{"formula": "CaB5O7F3", "sg": "Cmc2_1, #36", "xc": "r2SCAN", "conventional cell volume [Å³]": 659.2, "number of formula units Z": 4}
{"formula": "rock salt calcium oxide", "sg": "Fm-3m, #225", "xc": "r2SCAN", "unit cell volume (Z = 4) [Å³]": 111.2, "volume per atom [Å³]": 13.90}
{"formula": "Li6FeF8", "sg": "Immm, #71", "xc": "r²SCAN+U", "volume of the conventional unit cell (30 atoms) [Å³]": 276.0}
{"formula": "CoCuAgAl2", "sg": "Cmcm, #63", "xc": "r2SCAN", "unit cell volume (Z = 4) [Å³]": 284.3}
{"formula": "lithium manganese oxide (LiMn2O4)", "sg": "Imma, #74", "xc": "PET-OMat-S (machine-learned potential)", "remark": "not the ground state", "cell volume (Z = 4) [Å³]": 289.3}
{"formula": "Cs2KCl3", "sg": "P-3m1", "xc": "r²SCAN+rVV10", "cell volume [Å³]": 224.3, "number of formula units Z": 1}
{"formula": "W3Hf5Si6Ge2", "sg": "Pmm2", "xc": "PBEsol", "cell volume (16 atoms) [Å³]": 265.1}
{"formula": "TiSi3O8", "sg": "C2/m, #12", "xc": "r2SCAN", "volume of the unit cell (Z = 2) [Å³]": 202.4}
{"formula": "Ce11O20", "sg": "P-1", "xc": "r2SCAN", "unit cell volume (Z = 1) [Å³]": 456.9, "volume per atom [Å³]": 14.74}
{"formula": "PdNiSn2", "sg": "P-3m1, #164", "xc": "MACE-MPA-0 (machine-learned potential)", "unit cell volume [Å³]": 76.91, "number of formula units Z": 1}
{"formula": "Ta4Pt5Pd", "sg": "P4/mmm", "xc": "HSE06", "volume of the unit cell (10 atoms) [Å³]": 158.8}
{"formula": "Zr4Ti4Ag3Hg", "sg": "I4mm", "xc": "SevenNet-l3i5 (machine-learned potential)", "conventional cell volume (24 atoms) [Å³]": 472.6}
{"formula": "ordered Ga0.75Al0.25Sb0.25As0.75", "sg": "P3m1, #156", "xc": "r2SCAN", "cell volume [Å³]": 194.2, "number of atoms in the cell": 8}
{"formula": "NaPrS2", "sg": "P4/mmm", "xc": "r²SCAN+rVV10", "cell volume V [Å³]": 95.52, "number of atoms in the cell": 4, "volume per atom [Å³]": 23.88}
{"formula": "ordered Hf0.5Zr0.5O2", "sg": "P-4m2, #115", "xc": "r2SCAN", "unit-cell volume (6 atoms) [Å³]": 67.20}
{"formula": "tricobalt nitride (Co3N)", "sg": "P-6m2, #187", "xc": "PET-OMat-S (machine-learned potential)", "volume of the unit cell [Å³]": 38.37, "number of formula units Z": 1, "volume per atom [Å³]": 9.593}
{"formula": "rock salt sodium iodide", "xc": "rVV10", "unit cell volume [Å³]": 268.0, "number of formula units Z": 4}
{"formula": "Rb3NaCo2Cl8", "sg": "P-3m1", "xc": "r²SCAN+U+rVV10", "volume of the conventional unit cell [Å³]": 400.8, "number of atoms in the cell": 14, "volume per atom [Å³]": 28.63}
{"formula": "HgCd3STe3", "sg": "Amm2, #38", "xc": "r²SCAN+rVV10", "volume of the conventional unit cell [Å³]": 514.4, "number of formula units Z": 2}
{"formula": "InTe2", "sg": "P-3m1, #164", "xc": "rev-vdW-DF2", "unit cell volume (3 atoms) [Å³]": 94.21}
{"formula": "Y2ScP3", "sg": "P-3m1", "xc": "r2SCAN", "cell volume V [Å³]": 129.2, "number of formula units Z": 1, "volume per atom [Å³]": 21.53}
{"formula": "V3W11Mo2SnAs", "sg": "I4mm, #107", "xc": "r2SCAN", "volume of the unit cell (Z = 2) [Å³]": 576.4}
{"formula": "AlB2-type chromium diboride", "xc": "HSEsol", "remark": "doubtful", "unit cell volume [Å³]": 23.23, "number of formula units Z": 1}
{"formula": "Zr3Pt4P4", "sg": "I-42m, #121", "xc": "HISS", "cell volume V [Å³]": 419.3, "number of formula units Z": 2, "volume per atom [Å³]": 19.06}